Computed values

formula	symmetry	method	hydrostatic bulk modulus [GPa]
Pd2O3	Cmmm	r²SCAN	194
Co6Nb2Ta5	R-3m	r²SCAN	168